Computed values

GaSCl [P3m1, No. 156] by HSE06+D3 -> cell volume (Z = 1) 72.35 Å³
Cu5Zn4In [P4/mmm, No. 123] by HSE06 -> cell volume (Z = 1) 138.2 Å³, volume per atom 13.82 Å³
MgCd3Ga5 [Fmm2, No. 42] by HSE06 -> cell volume (Z = 4) 721.6 Å³
CdZn7Se8 [P3m1, No. 156] by BLYP -> cell volume 418.2 Å³, number of atoms in the cell 16, volume per atom 26.14 Å³
Cd3ZnS3Te [Pm, No. 6] by PBEsol -> cell volume 202.3 Å³, number of atoms in the cell 8
Nb2Hf2GeSi [P4mm] by r2SCAN+SOC -> cell volume (6 atoms) 106.9 Å³
Zr2Ti3VO2 [Imm2, No. 44] by PBEsol -> cell volume (16 atoms) 224.1 Å³
MnCu2Ga [F-43m, No. 216] by r2SCAN -> cell volume (16 atoms) 206.7 Å³, volume per atom 12.92 Å³
CaGa2Se4 [I422, No. 97] by LDA -> cell volume 327.3 Å³, number of formula units Z 2, volume per atom 23.38 Å³
CaGeSI [P-3m1] by r2SCAN+rVV10 -> cell volume (Z = 2) 236.5 Å³
GdIr2 [Fd-3m, No. 227] by revPBE+D3 -> cell volume 421.7 Å³, number of atoms in the cell 24
Ag2CuSn [P21/m] by MACE-MPA-0 (machine-learned potential) -> cell volume (Z = 2) 142.6 Å³
Nb5Pd2 [I4/mmm, No. 139] by PBEsol -> cell volume (Z = 2) 234.1 Å³, volume per atom 16.72 Å³
Co4VN5 [I-4] by r2SCAN -> cell volume (Z = 2) 203.6 Å³, volume per atom 10.18 Å³
BaSnMoO6 [P42/mmc, No. 131] by r2SCAN -> cell volume 252.9 Å³, number of atoms in the cell 18
Ta3Pt4C [Cmcm, No. 63] by r2SCAN -> cell volume (160 atoms) 2392 Å³